Compound; Space group; Theory; Result
PdTe; No. 129; r2SCAN; "volume of the conventional unit cell (Z = 2) 92.40 Å³; volume per atom 23.10 Å³"
Cs₂BaSrCl₆; No. 83; BEEF-vdW; "volume of the unit cell 399.4 Å³; number of atoms in the cell 10; volume per atom 39.94 Å³"
LiZn₃; No. 194; HSE12s; volume of the conventional unit cell (Z = 2) 118.1 Å³
In₂Al₂N₃As; No. 8; LDA; "volume of the unit cell 239.2 Å³; number of atoms in the cell 16"
CuFeCr₄Se₄S₄; No. 216; r2SCAN; "volume of the unit cell (Z = 4) 1061 Å³; volume per atom 18.94 Å³"
Mg₆GeSe₈; No. 225; r2SCAN+rVV10; unit cell volume (Z = 4) 1279 Å³
Ga2O3; P63/mmc; r2SCAN; "unit-cell volume 101.9 Å³; number of atoms in the cell 10"
CaCdH₂O₂F₂; No. 6; LDA; unit cell volume (8 atoms) 88.05 Å³
orthorhombic WTe₂; -; optB88-vdW; "cell volume 321.8 Å³; number of atoms in the cell 12; volume per atom 26.82 Å³"
ZrTiSe4; P-4m2; PET-MAD-S 1.6 (machine-learned potential); "unit cell volume 139.5 Å³; number of formula units Z 1"
LiLu₂In; No. 225; r2SCAN; volume of the conventional unit cell (16 atoms) 383.2 Å³
CuNiV₄O₁₂; No. 2; r2SCAN+U; conventional cell volume (18 atoms) 200.0 Å³
La₂FeMoCu₂Al₁₀; No. 5; PBEsol; "cell volume (32 atoms) 565.1 Å³; volume per atom 17.66 Å³"
CuSc₂Ti₅O₁₄; No. 2; r2SCAN+U; unit cell volume (Z = 2) 517.0 Å³
HgBe₃Se₄; No. 121; r2SCAN+rVV10; "unit-cell volume 313.6 Å³; number of formula units Z 2; volume per atom 19.60 Å³"
Al₄Ga₂Sb₅As; No. 146; MACE-MPA-0 (machine-learned potential); cell volume (hexagonal axes, 36 atoms) 1030 Å³
ScNi₄Ge; No. 65; r2SCAN; "unit cell volume 155.4 Å³; number of atoms in the cell 12"
W3IrB3; Cmcm; r2SCAN; cell volume V (28 atoms) 309.4 Å³
Mg₂PtPd₃; No. 65; r2SCAN; conventional cell volume (Z = 2) 185.1 Å³
Rb₄CdP₂; No. 166; PBEsol; "volume of the unit cell (hexagonal axes) 822.4 Å³; number of formula units Z 3"
Ni₂Al; No. 164; LDA; "cell volume V 65.25 Å³; number of atoms in the cell 6"
Ba3InS4Cl; I4/mcm; r2SCAN0; "conventional cell volume 1017 Å³; number of atoms in the cell 36; volume per atom 28.24 Å³"
cubic AlSb; -; PBE; "conventional cell volume 240.8 Å³; number of atoms in the cell 8; volume per atom 30.10 Å³"
Co2Cu3Al2; R3m; SevenNet-l3i5 (machine-learned potential); "cell volume (hexagonal axes) 263.2 Å³; number of atoms in the cell 21"